{"formula": "Ni7Tb3B2", "sg": "P6_3/mmc, #194", "xc": "r²SCAN", "bandwidth of hyperbolic dispersion [eV]": 0.00, "average interband dielectric loss factor ε″ over the 800–2500 nm band": 46}
{"formula": "Ga2Rh3La", "sg": "P6/mmm, #191", "xc": "r²SCAN", "bandwidth of hyperbolic dispersion [eV]": 0.00, "average interband dielectric loss factor ε″ over the 800–2500 nm band": 33}
{"formula": "CuIrZr4", "sg": "Cmmm, #65", "xc": "r²SCAN", "bandwidth of hyperbolic dispersion [eV]": 0.00, "average interband dielectric loss factor ε″ over the 800–2500 nm band": 52}
{"formula": "La4SbP2Se", "sg": "P2/m, #10", "xc": "r2SCAN+rVV10", "bandwidth of hyperbolic dispersion [eV]": 0.00, "average interband dielectric loss factor ε″ over the 800–2500 nm band": 1.3}
{"formula": "GaNiY", "sg": "Pnma, #62", "xc": "r²SCAN", "bandwidth of hyperbolic dispersion [eV]": 0.00, "average interband dielectric loss factor ε″ over the 800–2500 nm band": 39}
{"formula": "SnGaIrCa", "sg": "C2/m, #12", "xc": "r²SCAN", "bandwidth of hyperbolic dispersion [eV]": 0.00, "average interband dielectric loss factor ε″ over the 800–2500 nm band": 25}
{"formula": "WPd8", "sg": "I4/mmm", "xc": "r²SCAN", "bandwidth of hyperbolic dispersion [eV]": 0.00, "average interband dielectric loss factor ε″ over the 800–2500 nm band": 57}
{"formula": "AlZn2Y2", "sg": "Immm, #71", "xc": "r²SCAN", "bandwidth of hyperbolic dispersion [eV]": 0.00, "average interband dielectric loss factor ε″ over the 800–2500 nm band": 37}
{"formula": "Y5Br8", "sg": "C2/m, #12", "xc": "r2SCAN+rVV10", "bandwidth of hyperbolic dispersion [eV]": 0.23, "average interband dielectric loss factor ε″ over the 800–2500 nm band": 2.3}
{"formula": "Al3Cu12Si", "sg": "P4/mmm, #123", "xc": "r²SCAN", "bandwidth of hyperbolic dispersion [eV]": 0.00, "average interband dielectric loss factor ε″ over the 800–2500 nm band": 15}
{"formula": "Au3Ag2Mg4", "sg": "C2/m, #12", "xc": "r²SCAN", "bandwidth of hyperbolic dispersion [eV]": 0.00, "average interband dielectric loss factor ε″ over the 800–2500 nm band": 32}
{"formula": "NiPtO2", "sg": "R-3m", "xc": "r2SCAN+U", "bandwidth of hyperbolic dispersion [eV]": 0.00, "average interband dielectric loss factor ε″ over the 800–2500 nm band": 11}